Computed values

HSE06 hybrid DFT gives a substitutional Hf impurity at the Al site in B2 NiAl (space group Pm-3m) (6.25% Hf) a mean density of states in a window of roughly ±0.4 eV centred on EF of 0.302 states/eV per atom. r2SCAN meta-GGA predicts that BaH2 (barium hydride) (space group Pnma) has an average frequency weighted by the Ba partial VDOS of 86 cm⁻¹ and an average frequency weighted by the H partial VDOS of 708 cm⁻¹. r2SCAN meta-GGA gives BiPdSnO6 (bismuth palladium tin oxide) (space group P-31c) an electric field gradient Vzz at O of -13.1 ×10²¹ V/m², a (Vxx − Vyy)/Vzz at the O site of 0.65, an abs(CQ) for O of 8.13 MHz and a highest nuclear quadrupole resonance frequency of oxygen of 2.28 MHz. DFT (PBEsol) gives the V-Au compound VAu (space group P4/nmm) (at 4 GPa) (remark: without LO-TO splitting) a highest phonon wavenumber at q = 0 (without LO–TO splitting) of 229 cm⁻¹. r2SCAN+rVV10 gives Mg2Ga2S5 (magnesium gallium sulfide) (space group P-3m1) a vibrational Helmholtz energy A_vib at 50 K of 43 meV per atom, a vibrational Helmholtz energy A_vib at 100 K of 41 meV per atom, a vibrational Helmholtz energy A_vib at 200 K of 28 meV per atom, a vibrational Helmholtz energy A_vib at 298 K of 5 meV per atom, a vibrational Helmholtz energy A_vib at 600 K of -105 meV per atom and a vibrational Helmholtz energy A_vib at 1000 K of -310 meV per atom. r2SCAN meta-GGA predicts that the Y-Ni-Zn-Al compound YNi4ZnAl2 (space group R-3m) has an electric field gradient Vzz at Al of 2.10 ×10²¹ V/m², a (Vxx − Vyy)/Vzz at the Al site of 0.00, an abs(CQ) for Al of 7.44 MHz and a highest nuclear quadrupole resonance frequency of aluminum of 2.23 MHz. r2SCAN meta-GGA gives LiCa2Fe2N3 (lithium calcium iron nitride) (space group C2/c) an abs(CQ) for Ca of 2.24 MHz, a highest nuclear quadrupole resonance frequency of calcium of 0.436 MHz, an electric field gradient Vzz at Fe of 10.3 ×10²¹ V/m² and a (Vxx − Vyy)/Vzz at the Fe site of 0.67. r2SCAN meta-GGA predicts that the La-Ru-Rh-Ir compound La6RuRh2Ir (space group R3) has a second-order elastic constant C11 of 73.2 GPa, a second-order elastic constant C12 of 42.7 GPa, a second-order elastic constant C13 of 42.9 GPa, a second-order elastic constant C33 of 76.7 GPa, a second-order elastic constant C44 of 21.1 GPa and a second-order elastic constant C14 of -0.5 GPa. r2SCAN+rVV10 predicts that CaC18 (space group P-62m) has an interband ε2 at 3 eV of 2.3 and an interband ε2 at 5 eV of 3.2. r2SCAN+U predicts that Ba4NiO6 (barium nickel oxide) (space group R-3c) (at 300 K) has a κL ∥ a (within one 100 nm grain) of 2.0 W m-1 K-1, a single-grain lattice thermal conductivity κl (b axis, 100 nm grain) of 2.0 W m-1 K-1 and a lattice thermal conductivity along the c axis within a single 100 nm grain of 2.5 W m-1 K-1. r2SCAN+rVV10 predicts that SiSe (space group R-3m) has a V/N of 21.0 Å³/atom. r2SCAN meta-GGA gives Zr on Y's site in amorphous Y2O3 (mean over sites) (remark: the same calculation in HSE06 failed its lab check; a learned potential made the glass) a (+1/0) donor level above the valence band of 3.90 eV, a (0/-1) acceptor level above the valence band of 3.96 eV and a (+1/-1) transition level above the valence band of 3.93 eV. HSE06 hybrid DFT gives Rb3Ag2FeF9 (rubidium silver iron fluoride) (space group P-3m1) a theoretical energy gap of 0.00 eV. r2SCAN meta-GGA predicts that Ca8Fe3N8 (calcium iron nitride) (space group C2/m) has a ΔHf of -0.92 eV per atom. HSE06 hybrid DFT predicts that HfTaNbC3 (space group Imm2) has a V/N of 11.4 Å³/atom. r2SCAN meta-GGA gives RbNaCd2P2 (rubidium sodium cadmium phosphide) (space group P4mm) a ΔHf of -0.41 eV per atom.